[r2SCAN+rVV10] Rb2Hg3Se4 (space group #72): unit cell volume = 1090 Å³, number of atoms in the cell = 36
[DFT (r2SCAN)] Zr2Ir (space group I4/mcm): unit cell volume (Z = 4) = 244.3 Å³
[rSCAN] fluorite-type silica: unit cell volume (12 atoms) = 92.69 Å³
[r2SCAN+rVV10] KBeBAs2 (space group #119): unit cell volume = 181.2 Å³, number of atoms in the cell = 10, volume per atom = 18.12 Å³
[HISS] SrGa3Si (space group #107): unit cell volume (Z = 2) = 206.2 Å³
[DFT (r2SCAN)] Mg4Pt2Ag5Pd (space group #8): unit cell volume (Z = 2) = 401.3 Å³
[DFT (r2SCAN)] Tc3Si2 (space group #139): unit cell volume (10 atoms) = 130.1 Å³
[DFT-LDA] alpha-tin: unit cell volume = 263.7 Å³, number of atoms in the cell = 8
[DFT (r2SCAN)] SrGaTaS5 (space group #15): unit cell volume = 749.7 Å³, number of atoms in the cell = 32
[rVV10] InGaO2 (space group #156): unit cell volume = 122.6 Å³, number of formula units Z = 2
[SCAN] SrGe2Se3 (space group P-3m1): unit cell volume = 150.4 Å³, number of atoms in the cell = 6
[CHGNet 0.3.0+D3(BJ) (machine-learned potential)] LaF2I (space group #166): unit cell volume (hexagonal axes, 24 atoms) = 541.5 Å³, volume per atom = 22.56 Å³